DFT results

Pd₃Pt₂Cu₃ [Immm]
functional: r2SCAN
interband ε2 averaged over 800–2500 nm: 52